First-principles data

DFT (r2SCAN) predicts that Al$_2$ScF$_9$ (P-3m1, #164) (remark: doubtful) has a hole mass (harmonic mean over directions) of 2.766 m_e. TASK predicts that Lu$_4$PbBaO$_8$ (Amm2, #38) has a hole mass (harmonic mean over directions) of 2.057 m_e.